Calculated properties

r²SCAN predicts that the potassium nickel selenide KNiSe (Pnma) has a volume of the unit cell of 295.4 Å³, a number of atoms in the cell of 12 and a volume per atom of 24.62 Å³.
PET-OMat-S (machine-learned potential) gives the cesium niobium chloride CsNbCl₃ (P6₃/mmc) a volume of the unit cell (Z = 2) of 295.1 Å³.
r2SCAN+rVV10 gives graphite (carbon) (P6₃/mmc) a volume of the unit cell of 34.96 Å³ and a number of atoms in the cell of 4.
r²SCAN predicts that the cesium lutetium oxide CsLuO₂ (P6₃/mmc) has a volume of the unit cell (Z = 2) of 141.2 Å³.